Computed values

r²SCAN+rVV10 gives BF$_{4}$H$_{3}$S (space group P-1, no. 2) a formation energy of -1.82 eV/atom.

PBEsol predicts that LaMgNO (space group Pmc2$_{1}$, no. 26) has a formation energy of -1.94 eV/atom.

AM05 predicts that CuIn$_{3}$NiPdY$_{3}$ (space group P-6, no. 174) (remark: doubtful: it includes the strain energy of another functional's geometry) has a formation energy of -0.61 eV/atom.

PET-MAD-S 1.6 (machine-learned potential) predicts that TiSi2-type Ge$_{2}$Ti has a formation energy of -0.40 eV/atom.

r²SCAN+rVV10 predicts that Co2RhAl3 (space group Cmmm) has a formation energy of -0.72 eV/atom.

SCAN gives LiRbSe (space group P4/nmm, no. 129) a formation energy of -1.38 eV/atom.

PBEsol gives GeO$_{5}$Pb$_{3}$ (space group P2$_{1}$, no. 4) a formation energy of -1.35 eV/atom.

r2SCAN gives BaGa$_{2}$O$_{3}$S (space group Imm2, no. 44) a formation energy of -2.19 eV/atom.

PBEsol gives Co$_{3}$HfIn$_{3}$Zn$_{3}$Zr$_{2}$ (space group Imm2, no. 44) a formation energy of -0.22 eV/atom.

HSE06 gives BaO$_{9}$Ti$_{4}$ (space group P4/n, no. 85) a formation energy of -3.13 eV/atom.

r²SCAN+rVV10 gives Mg$_{3}$OSi (space group C2/c, no. 15) a formation energy of -1.18 eV/atom.

r²SCAN+rVV10 predicts that GeO$_{6}$Sb$_{3}$ (space group P2$_{1}$, no. 4) has a formation energy of -1.44 eV/atom.

r2SCAN gives AlCuGeP$_{4}$Si (space group Pc, no. 7) a formation energy of -0.34 eV/atom.

HSE06 predicts that InVSe2 (space group P-6m2) has a formation energy of -0.64 eV/atom.

r²SCAN+rVV10 predicts that F$_{6}$NOP (space group R3, no. 146) has a formation energy of -2.12 eV/atom.

HSE06 gives Al$_{4}$IrRh$_{2}$ (space group Cmmm, no. 65) (remark: doubtful: it includes the strain energy of another functional's geometry) a formation energy of -1.10 eV/atom.